First-principles data

At the PBEsol level, Ti5Pt [C2/m] shows a theoretical band gap of 0.00 eV.
According to r²SCAN with HSE06 band edges, a magnesium-on-erbium substitution (Mg(Er)) in ErMoO4F [P21/c] (remark: further charges may be stable) has a zero phonon line (electron capture at charge 0) of 3.75 eV, a relaxation energy (electron capture at charge 0) of 2.02 eV, a mean phonon energy (electron capture at charge 0) of 52 meV, a lower bound on the Huang Rhys factor (electron capture at charge 0) of 39.2, a classical barrier to nonradiative capture (electron capture at charge 0) of 0.37 eV and an emission peak if radiative (electron capture at charge 0) of 1.73 eV.